Computed values

According to r²SCAN+U, Ca4CoO5 (C2/m) has a unit cell volume (20 atoms) of 257.6 Å³. According to r²SCAN+U, Na3CrCl6 (P-31c) has a unit cell volume (Z = 2) of 482.6 Å³. At the DFT-LDA level, Rb2Sc2F4Br3Cl (I4mm) shows a unit cell volume (24 atoms) of 556.9 Å³. At the DFT (PBEsol) level, Nb4W (R-3m) shows a unit cell volume (hexagonal axes, Z = 3) of 256.0 Å³. At the HSE06 hybrid DFT level, Ca2AlBiO6 (I4/m) shows a unit cell volume of 234.7 Å³ and a number of formula units Z of 2. At the PET-OMAD-S (machine-learned potential) level, In3Ga2As4Sb (R3m) shows a unit cell volume (hexagonal axes) of 816.1 Å³, a number of formula units Z of 3 and a volume per atom of 27.20 Å³. According to DFT (PBEsol), Sc4C2SbP (Amm2) has a unit cell volume (16 atoms) of 262.8 Å³ and a volume per atom of 16.43 Å³. At the PBE+U level, NaV4Fe3O12 (R-3) shows a unit cell volume (hexagonal axes, 60 atoms) of 624.0 Å³.